{"formula": "Hf2InPd3", "sg": "P-3m1, No. 164", "xc": "SevenNet-0 (machine-learned potential)", "cell volume [Å³]": 220.7, "number of atoms in the cell": 12}
{"formula": "Ge3Pt2", "sg": "Pnma, No. 62", "xc": "r2SCAN", "unit-cell volume [Å³]": 352.2, "number of atoms in the cell": 20}
{"formula": "Cu5Ni3", "sg": "Cmmm, No. 65", "xc": "r2SCAN", "volume of the conventional unit cell [Å³]": 176.0, "number of atoms in the cell": 16, "volume per atom [Å³]": 11.00}
{"formula": "LiSc2Ga2", "sg": "P4/mbm", "xc": "PET-MAD-S 1.6 (machine-learned potential)", "volume of the unit cell (10 atoms) [Å³]": 194.2}